{"compound": "Mn2TaS4", "space_group": "C2/m", "method": "SevenNet-0 (machine-learned potential)", "remark": "without LO-TO splitting", "highest zone-center phonon frequency [cm-1]": 368}
{"compound": "tetragonal Pt₄Pd₆LiAu", "space_group": "I4/mmm", "method": "MACE-MPA-0 (machine-learned potential)", "remark": "without LO-TO splitting", "highest zone-center phonon frequency [cm-1]": 300}
{"compound": "triclinic Cd₂SiGePAs₃", "space_group": "P1", "system": "in the unit cell of Zn₂SiGePAs₃", "method": "PBEsol", "remark": "without LO-TO splitting", "highest zone-center phonon frequency [cm-1]": 500}
{"compound": "SrCaHgAs2", "space_group": "Cmc21", "method": "PBEsol", "remark": "without LO-TO splitting", "highest zone-center phonon frequency [cm-1]": 241}